DFT results

At the MACE-MPA-0 (machine-learned potential) level, NaLiTa2O6 [R3, no. 146] shows a unit cell volume (hexagonal axes) of 351.5 Å³ and a number of formula units Z of 3.